Computed values

With DFT-PBEsol, we obtain for monoclinic Y4Au4SiGe3 (#8) a unit cell volume of 482.9 Å³, a number of atoms in the cell of 24 and a volume per atom of 20.12 Å³.